DFT results

With PBEsol, we obtain for As2 Ba1 Ca2 O1 Sr1 (space group I4mm) a polycrystalline shear modulus in the Voigt-Reuss-Hill approximation of 35.88 GPa, a modulus of elasticity (Hill average) of 87.72 GPa, a C$_{11}$ of 112.7 GPa, a C$_{12}$ of 31.46 GPa and a C$_{13}$ of 25.37 GPa.
Calculations on half-Heusler ZrNiSn with PBE+D3 yield a bulk modulus B of 132 GPa.
With r²SCAN, we obtain for Nb3Co2Si (space group Fd-3m) an avg. Bader charge (Nb) of 0.64 e, an avg. Bader charge (Co) of -0.74 e and an avg. Bader charge (Si) of -0.43 e.
Calculations on Ta1 W5 (space group Cmmm) with r²SCAN yield a V/N of 16.2 Å^3/atom.
With HSE06, we obtain for Ag1 Ni3 Sb1 Sn2 (space group Cm) ((100) biaxial strain, ε = +1.5%) a V/N of 17.4 Å^3/atom.
Calculations on K4 O5 Rh1 (space group I4) with r²SCAN shifted to the HSE06 gap yield a computed onset–gap separation (E$_{onset}$ − E$_{gap}$) of 0.09 eV, a photon energy at which the direct absorption coefficient reaches 10 μm⁻¹ of 2.27 eV, a direct absorption coefficient at 589 nm of 0.00 per μm and an ideal solar cell efficiency for a 0.5 μm thick absorber with direct absorption only of 17.6 %.
With r²SCAN, we obtain for Nd1 O1 Sb1 Zn1 (space group P4/nmm) an ε$_∞$ of 10.4, an ionic dielectric constant ε$_{ion}$ of 13.4, a real part of the refractive index of 3.22, a n$_{max}$ − n$_{min}$ of 0.497, a normal-incidence reflectivity from ε$_∞$ of 0.276 and an electronic polarizability of 15.0 Å³ per formula unit.
With r²SCAN, we obtain for Yb2Pd3Ge5 (space group Ibam) a formation energy per atom of -0.66 eV/atom.
With r²SCAN+rVV10, we obtain for a TaSe$_3$(10$\bar{1}$)/As$_2$Te$_3$(100) junction a shortest interatomic distance across the interface of 3.45 angstrom and a dipole-induced potential shift at the interface of 0.274 eV.
With r²SCAN, we obtain for Cu1 O2 Y1 (space group P4/mmm) a formation energy per atom of -2.21 eV/atom.
Calculations on (NO)(BrOF4) (space group Pnma) with r²SCAN+rVV10 shifted to the HSE06 gap yield a static refractive index n(0) of 1.79, an ε$_∞$ of 3.22, a refractive index at a wavelength of 589 nm of 1.85, a birefringence in the long-wavelength limit of 0.092, a birefringence value (Δn) at λ = 589 nm of 0.117 and an Abbe number (ν$_d$) of 18.
With r²SCAN, we obtain for O6 Si2 Sn1 (space group C2/c) (at T = 300 K) a κ$_{ph}$ of 13 W m-1 K-1, a κ$_{lat}$ without phonon-isotope scattering of 13 W m-1 K-1, a lattice thermal conductivity at a grain size of 100 nm of 7.3 W m-1 K-1, a lattice thermal diffusivity of 5.9 mm²/s, a ρc_v of 2.18 MJ/(m³ K) and a heat-capacity-weighted phonon–phonon linewidth in per cent of frequency of 1.2.
With rSCAN, we obtain for Ag1 Cl6 Lu1 Rb2 (space group Fm$\bar{3}$m) a computed electronic band gap of 4.12 eV.
With HSE06, we obtain for a missing scandium atom in O4 Sc1 V1 (space group Cmcm) (remark: further charges may be stable) a double donor level (+2/+1) above E$_v$ of 0.96 eV, a double donor level (+2/+1) below E$_c$ of 3.67 eV, a donor level (+1/0) above E$_v$ of 1.37 eV, a donor level (+1/0) below E$_c$ of 3.26 eV, an acceptor level (0/-1) above E$_v$ of 1.38 eV and an acceptor level (0/-1) below E$_c$ of 3.25 eV.
With r²SCAN+rVV10, we obtain for Fe2VTe3 (space group P21/m) an iron 3d occupation number per atom of 6.6, an occupied Fe 3d band centre relative to E$_F$ of -3.26 eV, a vanadium 3d occupation number per atom of 3.9, an occupied V 3d band centre relative to E$_F$ of -1.88 eV, a tellurium 5s occupation number per atom of 1.8 and an occupied Te 5s band centre relative to E$_F$ of -11.73 eV.
Calculations on La3 O1 Sn1 (space group P$\bar{1}$) with r²SCAN+rVV10 yield a C11 of 76.7 GPa, a C12 of 30.8 GPa, a C13 of 37.8 GPa, a C22 of 75.1 GPa, a C23 of 35.4 GPa and a C33 of 54.0 GPa.
With r²SCAN+rVV10, we obtain for C12H13NO6 (space group P-1) a shortest H–O bond length of 0.99 angstrom, a shortest H–N bond length of 1.04 angstrom, a shortest C–H bond length of 1.08 angstrom, a shortest C–O bond length of 1.23 angstrom and a NN C–C separation of 1.39 angstrom.
With HSE06, we obtain for Ho3 N1 Te3 (space group P2$_1$/c) (remark: 4f levels left out) a computed direct band gap of 1.83 eV.
Calculations on Ag1 Au1 Ca2 (space group P4/mmm) with BLYP yield a V/N of 25.8 Å^3/atom.
Calculations on Dy1 Ho2 Rb3 S6 (space group C2/m) with r²SCAN+rVV10 yield a hole effective mass along b of 0.64 m_0, a hole effective mass along [100] of 0.64 m_0 and a hole effective mass perpendicular to the ab plane of 4.5 m_0.
With r²SCAN+rVV10, we obtain for S1 Te1 (space group P2$_1$2$_1$2$_1$) a F$_{vib}$(50 K) of 27 meV/atom, a F$_{vib}$(100 K) of 19 meV/atom, a F$_{vib}$(298 K) of -45 meV/atom, a F$_{vib}$(600 K) of -204 meV/atom and a F$_{vib}$(1000 K) of -473 meV/atom.
With r²SCAN+U+rVV10, we obtain for Cl4 W1 (space group P$\bar{1}$) a C45 of 1.7 GPa, a C46 of 0.6 GPa and a C56 of -2.1 GPa.
With PBEsol, we obtain for Ca3 N3 Si1 (space group R$\bar{3}$) a computed electronic band gap of 0.52 eV.
Calculations on Ba1 Rh1 Sn3 (space group I4mm) with r²SCAN yield an avg. Bader charge (Ba) of 1.23 e, an avg. Bader charge (Rh) of -0.98 e and an avg. Bader charge (Sn) of -0.08 e.